Calculations on Ga₃Pt₄Ca₂ in Cmce with DFT-r2SCAN yield a resistivity times mean free path along worst axis of 22.7 ×10⁻¹⁶ Ω m².
With DFT-r2SCAN, we obtain for CuCoHf₄P₂ in Pm a resistivity times mean free path along worst axis of 62.6 ×10⁻¹⁶ Ω m².
Calculations on InNiSc in P6̄2m with DFT-r2SCAN yield a resistivity times mean free path along worst axis of 21.7 ×10⁻¹⁶ Ω m².
With DFT-r2SCAN, we obtain for Au₂Cu₃Y in P6/mmm a resistivity times mean free path along worst axis of 14.8 ×10⁻¹⁶ Ω m².